Simulation summary

Formula  Space group  Theory  Result
tetragonal Mo4Ta  I4/m, #87  HSEsol  volume of the conventional unit cell (10 atoms) 155.7 Å³
PtGaS  P21/c  hybrid DFT (HSE06)  volume of the conventional unit cell (12 atoms) 207.4 Å³; volume per atom 17.28 Å³
rhombohedral Ga12O19Zn  R-3, #148  DFT (r2SCAN)  volume of the conventional unit cell (hexagonal axes) 1005 Å³; number of formula units Z 3
tetragonal CdRh2Y2  P4/mbm, #127  DFT (r2SCAN)  volume of the conventional unit cell 209.2 Å³; number of atoms in the cell 10; volume per atom 20.92 Å³
HgBe4S5  I-4m2  DFT (PBEsol)  volume of the conventional unit cell 320.0 Å³; number of formula units Z 2; volume per atom 16.00 Å³
CH5NO2  Pc  PBEsol+D3(BJ)  volume of the conventional unit cell (Z = 2) 155.1 Å³
cubic CaS3Si  Pm-3m, #221  DFT (PBEsol)  volume of the conventional unit cell (Z = 1) 94.87 Å³
zinc-blende CdSe  F-43m  Stillinger-Weber (force field)  volume of the conventional unit cell 221.4 Å³; number of atoms in the cell 8; volume per atom 27.68 Å³
Hf5Mo  Cmmm  DFT (r2SCAN)  volume of the conventional unit cell 252.9 Å³; number of atoms in the cell 12
monoclinic GaInPt2  P21/m, #11  DFT (r2SCAN)  volume of the conventional unit cell 146.3 Å³; number of formula units Z 2
NbMo2  P-3m1  DFT (r2SCAN)  volume of the conventional unit cell (Z = 2) 98.11 Å³; volume per atom 16.35 Å³
rhombohedral CoGe4Ni  R-3m, #166  DFT (LDA)  volume of the conventional unit cell (hexagonal axes) 258.4 Å³; number of atoms in the cell 18; volume per atom 14.36 Å³
CSe2  Pa-3  rev-vdW-DF2  volume of the conventional unit cell (Z = 4) 204.1 Å³; volume per atom 17.01 Å³
monoclinic gold(III) phosphate  C2/c, #15  vdW-DF3-opt2  volume of the conventional unit cell 333.8 Å³; number of formula units Z 4; volume per atom 13.91 Å³
La2Pt2Al  Immm  MS-B86bl  volume of the conventional unit cell 227.8 Å³; number of formula units Z 2; volume per atom 22.78 Å³
TaCu3Po3Se  Pma2  DFT (r2SCAN)  volume of the conventional unit cell (Z = 2) 428.8 Å³